[OFR2] Li2MgSiSe4 in I-4: cell volume V = 371.4 Å³, number of atoms in the cell = 16
[r²SCAN+rVV10] CrNbRuSe6 in P1: unit cell volume (Z = 2) = 376.0 Å³
[DFT (PBE)] PbGeSi4C4Sn2 in Cm: cell volume V (24 atoms) = 430.1 Å³, volume per atom = 17.92 Å³
[r²SCAN+U] BaLaFeTiO6 in F-43m: volume of the conventional unit cell = 498.8 Å³, number of formula units Z = 4
[DFT (PBEsol)] Cd3HgF8 in Pm: cell volume V = 147.4 Å³, number of formula units Z = 1
[DFT (PBEsol)] Li2Hg2TeSe in C2/m: volume of the unit cell = 601.7 Å³, number of formula units Z = 4
[r2SCAN meta-GGA] LiCdIn in P-6m2: unit cell volume = 65.64 Å³, number of atoms in the cell = 3, volume per atom = 21.88 Å³
[r2SCAN meta-GGA] Ti5Au in Cmmm: unit cell volume (Z = 2) = 205.4 Å³
[r2SCAN meta-GGA] HfZrNi6 in P63/mmc: unit cell volume = 203.0 Å³, number of atoms in the cell = 16, volume per atom = 12.69 Å³
[r²SCAN+U] BaNi2HfO6 in Immm: unit cell volume = 516.0 Å³, number of atoms in the cell = 40
[r²SCAN+rVV10] Cs5Na3Br8 in Pmmm: volume of the unit cell (16 atoms) = 602.6 Å³
[DFT (PBEsol)] La2Lu2SiGeO in Cmcm: unit cell volume (28 atoms) = 628.3 Å³